Calculated properties

Formula & Space group & System & experiment & Theory & Remark & Computed energy gap [eV] \\
\hline
BaO2H2(O2) & C2/c & - & - & HSE06 & - & 5.25 \\
Cs3Au3Sb2 & R-3m & start: HSE06 & - & GW (G0W0@HSE06) & - & 2.19 \\
NaLiY2Se4 & C2/m & (010) surface, 4.1 Å film & - & HSE06@PBE & - & 3.80 \\
ScInGa2N4 & Pm & - & - & HSE06 & - & 2.74 \\
BaSn5 & P6/mmm & lattice parameters set to BaAu5 values & unstrained BaSn5 (hP6-BaSn5 type, P6/mmm): band gap 0 eV (a metal, no gap) & r²SCAN & - & 0.00 \\
ordered CuTe0.5S1.5 & Cm & - & - & r2SCAN+rVV10 & - & 0.66 \\
Ca3MnSnTe2 & P4/nmm & - & - & r²SCAN & - & 0.26 \\
TiTaNb2 & P4mm & - & - & PBE & - & 0.00 \\
BaLaNiO4 & P4/mmm & - & - & r²SCAN & - & 0.00 \\
TlIn5S8 & C2/m & - & - & HSE06 & - & 2.60 \\
Cu2O & Pn-3m & +4.5% biaxial strain in the (001) plane & unstrained Cu2O (cuprite, Pn-3m): band gap 2.0 eV & GW (G0W0@LDA) & - & 1.10 \\
BiCl3 & Pnma & - & - & r2SCAN+rVV10 & - & 3.65 \\
TiNiSi & F-43m & - & - & GW (G0W0@PBE) & - & 1.16 \\
ErCoGe2 & Cmcm & - & - & r²SCAN & 4f levels left out & 0.00 \\
Cs2CaHgBr6 & Fm-3m & - & - & r2SCAN+rVV10 & - & 2.33 \\
BiBr3 & Cmcm & - & - & HSE06 & - & 2.01 \\